Computed values

Calculations on FeNi₈Si₂ [Immm, orthorhombic] with DFT (r2SCAN) yield a cell volume V of 240.7 Å³ and a number of formula units Z of 2.

With SevenNet-l3i5 (machine-learned potential), we obtain for MoZr₂N₃ [P3̄m1, trigonal] a unit cell volume of 69.66 Å³, a number of atoms in the cell of 6 and a volume per atom of 11.61 Å³.

Calculations on HfZrTi₆Mn₄ [I4/mmm, tetragonal] with BEEF-vdW yield a conventional cell volume of 371.5 Å³ and a number of formula units Z of 2.

Calculations on SiTeSe [I4₁/acd, tetragonal] with r2SCAN+rVV10 yield a conventional cell volume of 2895 Å³ and a number of atoms in the cell of 96.

With DFT-PBEsol, we obtain for TiWO₅ [Pm, monoclinic] (remark: doubtful: it relaxed to a cell whose proportions differ from the given one's by over 8%) a conventional cell volume of 90.57 Å³, a number of atoms in the cell of 7 and a volume per atom of 12.94 Å³.

With r2SCAN+D3(BJ)-ATM, we obtain for Y₃Zn₂CdIn₆ [C2/m, monoclinic] a unit cell volume of 541.9 Å³ and a number of atoms in the cell of 24.

With DFT (r2SCAN), we obtain for bcc Sc a cell volume of 50.16 Å³, a number of atoms in the cell of 2 and a volume per atom of 25.08 Å³.

With DFT (LDA), we obtain for Zn₂SnGeO₆ [R3, rhombohedral] a unit cell volume (hexagonal axes) of 310.6 Å³, a number of formula units Z of 3 and a volume per atom of 10.35 Å³.

With HSE06+D3, we obtain for Sb2OSeS [C2/m] a volume of the conventional unit cell of 424.2 Å³, a number of atoms in the cell of 20 and a volume per atom of 21.21 Å³.

Calculations on Cs3K2CuP2 [R-3m] with r2SCAN+rVV10 yield a unit-cell volume (hexagonal axes) of 778.1 Å³, a number of formula units Z of 3 and a volume per atom of 32.42 Å³.

With rev-vdW-DF2, we obtain for WZrS₂Se₂ [P3m1, trigonal] a volume of the unit cell of 127.6 Å³ and a number of formula units Z of 1.

Calculations on SbOCl2 [Fddd] with HSE06+D3 yield a conventional cell volume of 1421 Å³, a number of atoms in the cell of 64 and a volume per atom of 22.20 Å³.

With r2SCAN+rVV10, we obtain for CoSi₂Bi [P1̄, triclinic] a cell volume V (80 atoms) of 1486 Å³ and a volume per atom of 18.57 Å³.

With DFT (r2SCAN), we obtain for BaNiH₃ [Pm3̄m, cubic] a volume of the unit cell (5 atoms) of 56.35 Å³.

With DFT-PBEsol, we obtain for Fe₆CN₂ [P3̄1m, trigonal] a unit-cell volume (Z = 1) of 81.50 Å³.

Calculations on Ba2PuO2(PO4)2 [C2/m] with r2SCAN+U yield a unit cell volume of 467.4 Å³ and a number of atoms in the cell of 30.

With DFT (r2SCAN), we obtain for Sc₃AlN [Pm3̄m, cubic] a unit cell volume of 85.40 Å³ and a number of formula units Z of 1.

With DFT (r2SCAN), we obtain for CuHgBeAlTe4 [Pc] a cell volume V of 444.5 Å³ and a number of atoms in the cell of 16.

Calculations on Cd₂SeTe [P3m1, trigonal] with bond-order (force field) yield a volume of the conventional unit cell of 122.7 Å³ and a number of formula units Z of 1.

Calculations on CaNi₃P₆ [Pmma, orthorhombic] with DFT (r2SCAN) yield a volume of the conventional unit cell of 314.6 Å³, a number of formula units Z of 2 and a volume per atom of 15.73 Å³.

With DFT-PBEsol, we obtain for In4PN2Sb [P-4m2] a unit cell volume (8 atoms) of 174.3 Å³.

With DFT (r2SCAN), we obtain for Ac₂PtSi [Fm3̄m, cubic] a unit cell volume of 449.9 Å³ and a number of formula units Z of 4.

With DFT (LDA), we obtain for Na2GeMoN4 [I-4] a unit-cell volume of 218.8 Å³, a number of formula units Z of 2 and a volume per atom of 13.68 Å³.

Calculations on ZnNbF₆ [Fm3̄m, cubic] with DFT (r2SCAN) yield a unit cell volume of 509.1 Å³, a number of formula units Z of 4 and a volume per atom of 15.91 Å³.

With HSE06+D3, we obtain for Zn4Ga7O4N7HF [Pmn21] a volume of the unit cell (Z = 2) of 529.4 Å³.

With DFT-PBE, we obtain for TiWTa₂ [C2/c, monoclinic] a cell volume V of 277.3 Å³ and a number of formula units Z of 4.

With PET-OMat-S (machine-learned potential), we obtain for LaAgTa2O7 [I-4m2] a cell volume (Z = 2) of 332.4 Å³.

Calculations on SrSnSe₂ [R3̄m, rhombohedral] with PET-MAD-S 1.6 (machine-learned potential) yield a unit cell volume (hexagonal axes) of 352.6 Å³ and a number of formula units Z of 3.

Calculations on In₄Al₂PBi₅ [P3m1, trigonal] with DFT (r2SCAN) yield a unit cell volume of 410.1 Å³ and a number of formula units Z of 1.

With MACE-MPA-0 (machine-learned potential), we obtain for YScInAl [F-43m] a conventional cell volume (Z = 4) of 376.6 Å³.

With DFT (r2SCAN), we obtain for MgSc₃N [Pm3̄m, cubic] a volume of the unit cell (Z = 1) of 92.31 Å³.

With r2SCAN+rVV10, we obtain for Rb₅OBrCl₂ [Immm, orthorhombic] a conventional cell volume (18 atoms) of 619.7 Å³.